Calculated properties

Q: What does r2SCAN give for Ni20Sc3B6 (Fm-3m)?
A: The electrons per atom (filled shells, Sc 3d) is 2.0, the band centre from the Fermi level (filled shells, Sc 3d) is -2.80 eV, the electrons per atom (filled shells, Ni 3d) is 8.8, the band centre from the Fermi level (filled shells, Ni 3d) is -2.17 eV, the electrons per atom (filled shells, B 2p) is 2.8 and the band centre from the Fermi level (filled shells, B 2p) is -4.66 eV.

Task: estimate the PBEsol result for ordered Mg0.5Cd0.5Se (P-4m2).
Answer: lowest optical phonon at the zone centre (negative if imaginary) 54.95 cm⁻¹, mean lattice thermal conductivity at 300 K 6.474 W/(m K), lattice thermal conductivity across the c axis at 300 K 6.724 W/(m K), lattice thermal conductivity along the c axis at 300 K 5.973 W/(m K) and mean lattice thermal conductivity at 300 K with a single isotope of each element 6.653 W/(m K)

Task: estimate the r2SCAN+rVV10 result for RbHPo (Amm2).
Answer: field gradient Vzz (H) 3.01 ×10²¹ V/m², field gradient's asymmetry (H) 0.00, quadrupole coupling size (H) 0.208 MHz, highest NQR line (H) 0.156 MHz, field gradient Vzz (Po) 171 ×10²¹ V/m² and field gradient's asymmetry (Po) 0.06

Task: estimate the r2SCAN result for LiHf3N4 (Pm-3m).
Answer: contrast of the reflectance between polarisations at 633 nm 0 points, mean ε2 of the transitions between bands from 800 to 2500 nm 0.0, mean absorption of a small sphere in water from 700 to 1350 nm 34.6 μm² per μm³ and mean absorption of a small sphere in water from 400 to 700 nm 6.0 μm² per μm³

Task: estimate the r2SCAN result for the (11-20) surface plane of Ti5PtBa6O18 (P3m1).
Answer: surface ionization energy 5.57 eV

Q: What does r2SCAN give for VCrS3 (P21/m) (temp. 600 K)?
A: The median free path (heat carriers) is 28 nm, the median speed (heat carriers) is 3.2 km/s and the median lifetime (heat carriers) is 8.1 ps.

Q: What does r2SCAN+U give for Pu2LiKO4 (Cmcm)?
A: The electrons per atom (filled shells, K 3p) is 5.9, the band centre from the valence band top (filled shells, K 3p) is -14.95 eV, the electrons per atom (filled shells, Pu 6d) is 1.3, the band centre from the valence band top (filled shells, Pu 6d) is -4.50 eV, the electrons per atom (filled shells, Pu 5f) is 5.2 and the band centre from the valence band top (filled shells, Pu 5f) is -0.86 eV.

Q: What does r2SCAN with HSE06 band edges give for the Th self-interstitial (Th_i) in Th2O9P2 (Cmce) (growth conditions giving the lowest defect formation energy)?
A: The formation energy with Fermi level at valence band top (charge +4) is -10.15 eV, the formation energy with Fermi level at valence band top (charge +3) is -6.29 eV, the formation energy with Fermi level at valence band top (charge +2) is -3.72 eV and the formation energy with Fermi level at valence band top (charge +1) is 1.45 eV.

Task: estimate the r2SCAN + SOC result for chalcopyrite CuInS2 (I-42d) (remark: The undoped crystal's own electrons and holes change the coefficient by 10 μV/K or more up to 10¹⁹ per cm³ at 600 K and up to 10²⁰ at 900 K, and the second set's often at heavier doping and lower temperature too. Those values, of which some even have their sign reversed, hang on the gap, and on giving electrons and holes the same relaxation time. r2SCAN usually makes a gap too narrow. HSE06 gives these bands a gap of 1.19 eV).
Answer: undoped Seebeck coefficient (a, 300 K) -466 μV/K, undoped Seebeck coefficient (a, 600 K) -214 μV/K, undoped Seebeck coefficient (a, 900 K) -142 μV/K, undoped Seebeck coefficient (c, 300 K) -445 μV/K, undoped Seebeck coefficient (c, 600 K) -201 μV/K and undoped Seebeck coefficient (c, 900 K) -127 μV/K

Q: What does r2SCAN give for GaZnPS (R3m)?
A: The nearest neighbours (Ga–P) is 2.34 Å, the nearest neighbours (Zn–P) is 2.34 Å and the nearest neighbours (Ga–S) is 2.35 Å.

Q: What does r2SCAN+rVV10 give for amorphous Ge14Sb14Se72 (remark: a learned potential made the glass)?
A: The density is 4.568 g/cm³, the Young's modulus is 15.802 GPa, the mean coordination is 2.450, the mean bond length is 2.467 Å and the formation energy is -0.130 eV/atom.

Task: estimate the r2SCAN+rVV10 result for BiAu2Sr2 (Cmmm).
Answer: bulk modulus 50 GPa

Q: What does r2SCAN+rVV10 give for Y6Sb5S (C2/m)?
A: The states at the Fermi level is 0.19 per eV per atom.

Q: What does r2SCAN give for La2TeO6 (P212121) (at 300 K)?
A: The frequency below which heat is carried in 100 nm grains (50%) is 52 cm-1 and the frequency below which heat is carried in 100 nm grains (90%) is 140 cm-1.

Task: estimate the r2SCAN+rVV10 shifted to the HSE06 gap result for Cs2PSe5 (P-1).
Answer: computed onset above band gap 0.13 eV, onset of direct absorption at 10 per μm 3.01 eV, direct absorption at 589 nm 0.00 per μm and efficiency of an ideal solar cell 0.5 μm thick by direct absorption 12.5 %

Q: What does r2SCAN give for Ru2CaGeSi (I4mm)?
A: The nearest neighbours (Ru–Si) is 2.35 Å, the nearest neighbours (Ru–Ge) is 2.44 Å and the nearest neighbours (Ca–Ru) is 3.20 Å.

Task: estimate the r2SCAN+rVV10 result for C4H6N2O7SSr (P-1).
Answer: effective density of valence states at 300 K 2.8e+20 per cm³ and distance to the next valence band 0.19 eV

Q: What does r2SCAN give for Co8NiS8 (Fm-3m)?
A: The reflectance (450 nm) is 61 %, the reflectance (550 nm) is 63 %, the reflectance (633 nm) is 56 % and the reflectance (650 nm) is 55 %.

Task: estimate the r2SCAN result for the (110) surface plane of Mn7YO12 (Im-3) (terminated by 2 O, with O beneath).
Answer: mean surface energy 1.12 J/m² and mean tensile surface stress averaged over directions 3.6 N/m

Q: What does r2SCAN give for Zn4FeTi (F-43m)?
A: The permittivity at 633 nm (ε1) is -11 and the permittivity at 633 nm (ε2) is 23.

Q: What does r2SCAN+U shifted to the HSE06 gap give for NiScGaO4 (Imma)?
A: The refractive index at 589 nm (along a) is 1.99, the refractive index at 589 nm (along b) is 2.02 and the refractive index at 589 nm (along c) is 2.01.

Q: What does r2SCAN give for InAg (C2/m)?
A: The width of hyperbolic range is 0.00 eV and the mean interband ε2 from 800 to 2500 nm is 38.

Q: What does r2SCAN give for YScAs2O8 (I-4m2)?
A: The static dielectric constant is 12.0.

Task: estimate the PBEsol+DMFT result for CoAu2AgIn2 (R3m) (on the lattice of PdAu2AgIn2).
Answer: largest lasting moment of a d shell in the paramagnet 1.810 μB and largest instantaneous moment of a d shell 1.936 μB

Q: What does r2SCAN give for Ti2Se (C2/m)?
A: The log moment slope with log volume is 4.92 and the hydrostatic bulk modulus is 80.9 GPa.

Q: What does r2SCAN give for BiPd6Sc12 (Im-3)?
A: The states at the Fermi level per eV per atom of its element (Sc 3d) is 0.57, the states at the Fermi level per eV per atom of its element (Pd 4d) is 0.069, the states at the Fermi level per eV per atom of its element (Bi 6s) is 0.010 and the states at the Fermi level per eV per atom of its element (Bi 6p) is 0.13.

Q: What does WC give for Mg3Se2Te (Imm2)?
A: The volume is 28.8 Å³ per atom.

Q: What does r2SCAN+rVV10 give for a tetragonal LaOF(101)/cubic BeS(111)B junction, coincidence cell 2?
A: The work of separation is 1.14 J/m², the shortest distance across is 1.49 Å and the interface dipole is -1.80 eV.

Task: estimate the r2SCAN+rVV10 result for GeSe (R-3m).
Answer: electrons per atom (filled shells, Ge 4s) 1.6, band centre from the Fermi level (filled shells, Ge 4s) -8.68 eV, electrons per atom (filled shells, Ge 4p) 2.2, electrons per atom (filled shells, Se 4p) 4.3 and band centre from the Fermi level (filled shells, Se 4p) -4.24 eV

Task: estimate the HSE06 result for LaNi2TaO6 (R3).
Answer: net magnetic moment 0.00 μB per atom

Task: estimate the r2SCAN with HSE06 band edges result for O vacancy in BaGeOF4 (Pbcm) (remark: further charges may be stable).
Answer: transition level above valence band (+2/0) 2.74 eV, transition level below conduction band (+2/0) 3.53 eV, transition level above valence band (0/-2) 4.64 eV and transition level below conduction band (0/-2) 1.63 eV

Task: estimate the r2SCAN+rVV10 with HSE06 band edges result for a substitutional In impurity at the Cd site (In_Cd) in CdCu2GeTe2Se2 (C2) (growth conditions giving the lowest defect formation energy).
Answer: formation energy with Fermi level at valence band top (charge +1) -0.04 eV and formation energy with Fermi level at valence band top (charge 0) 0.74 eV